First-principles data

Zn8CuTi2 [C2/m] by r2SCAN meta-GGA => mean Bader charge (Ti) 1.06 e, mean Bader charge (Cu) -0.23 e, mean Bader charge (Zn) -0.24 e
La2SiP4 [P2_1/m] by r2SCAN meta-GGA => mean Bader charge (La) 1.73 e, mean Bader charge (Si) 1.85 e, mean Bader charge (P) -1.33 e
Ga3Sr2Ba2 [C2/m] by r2SCAN meta-GGA => mean Bader charge (Ba) 0.99 e, mean Bader charge (Sr) 1.19 e, mean Bader charge (Ga) -1.46 e
Ga12Al6Ge [R-3] by r2SCAN meta-GGA => mean Bader charge (Ga) -0.43 e, mean Bader charge (Al) 0.91 e, mean Bader charge (Ge) -0.32 e
MgZnS2O8 [P2_1/c] by r2SCAN meta-GGA => mean Bader charge (Mg) 1.79 e, mean Bader charge (Zn) 1.49 e, mean Bader charge (S) 4.12 e, mean Bader charge (O) -1.44 e
PdCa2 [Pnma] by r2SCAN meta-GGA => mean Bader charge (Ca) 1.24 e, mean Bader charge (Pd) -2.47 e
IrFe4Zr [F-43m] by r2SCAN meta-GGA => mean Bader charge (Zr) 1.65 e, mean Bader charge (Fe) -0.09 e, mean Bader charge (Ir) -1.31 e
AuNiTe2 [R-3m] by r2SCAN+rVV10 => mean Bader charge (Ni) 0.20 e, mean Bader charge (Au) -0.19 e, mean Bader charge (Te) 0.00 e
RuCs3F6 [C2/m] by r2SCAN meta-GGA => mean Bader charge (Cs) 0.92 e, mean Bader charge (Ru) 1.78 e, mean Bader charge (F) -0.76 e